When AgCdPO4 (space group #82) is calculated with RPA@r2SCAN, the heat of formation is -1.7 eV atom⁻¹.
When CrH2 (space group I4/mmm) is calculated with r²SCAN, the Drude plasma frequency is 2.57 eV, the r.m.s. Fermi speed is 3.01 ×10⁵ m/s, the electrical resistivity times electron MFP is 24.5 ×10⁻¹⁶ Ω m², the minimum plasma frequency is 2.47 eV, the ωp,max is 2.78 eV and the figure of merit ρλ along the optimal transport axis is 18.7 ×10⁻¹⁶ Ω m².
When Cs3As2Cl9 (space group P-3m1) is calculated with r2SCAN+rVV10, the average Bader volume of Cs is 36.1 Å3, the average Bader volume of As is 14.0 Å3 and the average Bader volume of Cl is 30.6 Å3.
When free carriers (electrons) in Cu3NaTe2 (space group #166) is calculated with HSE06 + SOC, the absolute Seebeck coefficient S(T = 900 K) at doping level N = 1e+18 cm⁻³ is -461 uV/K, the absolute Seebeck coefficient S(T = 900 K) at doping level N = 1e+19 cm⁻³ is -299 uV/K and the absolute Seebeck coefficient S(T = 900 K) at doping level N = 1e+20 cm⁻³ is -198 uV/K.
When W4Ta3La7O30 (space group #2) is calculated with r²SCAN, the energy separation between the two highest valence bands is 0.00 eV.
When Mn4C (space group #221) is calculated with r²SCAN, the magnetization M is 2.5 μB/atom.
We ran r²SCAN on Ga3Ir4NbY2 (space group #115) and found that its modulus of rigidity (G) is 31.9 GPa, its modulus of elasticity is 89.5 GPa, its Poisson's ratio is 0.40, its theoretical density is 11.3 g/cm3 and its bulk modulus B is 151 GPa.
When BaAgInSn2 (space group Imm2) is calculated with GAM, the heat of formation is -0.2 eV atom⁻¹.
When KGaTe2 (space group C2/c) is calculated with r2SCAN+rVV10 shifted to the HSE06 gap, the index of refraction at 589 nm for light polarized perpendicular to the ab-plane is 2.59, the n (E ∥ a, λ = 589 nm) is 2.78 and the refractive index for 589 nm light polarised parallel to the b-axis is 2.78.
When BiYO2F2 (space group #115) is calculated with r²SCAN, the modulus of rigidity (G) is 43.4 GPa, the modulus of elasticity is 117 GPa, the Poisson's ratio is 0.35, the theoretical density is 7.25 g/cm3, the bulk modulus B is 132 GPa and the universal elastic anisotropy index is 1.5.
We ran r2SCAN+rVV10 on Ag2N4H12SO4 (space group #114) and found that its nitrogen electric field gradient (Vzz) is -3.65 ×10²¹ V/m², its EFG asymmetry parameter η at the N site is 0.06, its N quadrupolar coupling constant CQ (absolute value) is 1.80 MHz, its highest N NQR frequency is 1.38 MHz, its sulfur electric field gradient (Vzz) is -0.083 ×10²¹ V/m² and its EFG asymmetry parameter η at the S site is 0.00.
When TbLaCs2S4 (space group #10) is calculated with r2SCAN+rVV10, the conduction-band effective mass is 0.54 mₑ.